Calculated properties

Q: What does r²SCAN give for spinel MgIn2O4 (Fd-3m)?
A: The density is 5.90 g/cm³, the energy above competing phases is 39 meV/atom and the cohesive energy is 4.69 eV/atom.

Q: What does r²SCAN+rVV10 give for Rb2CaCl4 (I4/mmm)?
A: The density is 2.56 g/cm³, the energy above competing phases is 24 meV/atom and the cohesive energy is 3.81 eV/atom.